UOIBr (Pc)
functional: r2SCAN+rVV10
ΔE_hull: 0.0 meV atom⁻¹
E_coh: 5.17 eV per atom
calculated density: 7.41 g/cc
DFT+SOC formation energy: -2.222 eV per atom